wurtzite AlN [P63mc], at 3 GPa; PBE0@PBE; calculated minimum direct band gap: 6.314 eV [measured: AlN (wurtzite, P63mc) at ambient pressure: band gap 6.2 eV (300 K, direct)]
NbZr2W3N6 [P3m1]; rVV10; calculated electronic band gap: 0.00 eV
orthorhombic SiP2 [Pnma]; r2SCAN; density: 2.32 g/cc; cohesive energy: 3.97 eV per atom
KLaO2 [R-3m], gap: HSE06, wavelength: 589, thickness: 500; r2SCAN; calculated EP at the smallest direct gap: 0.65 eV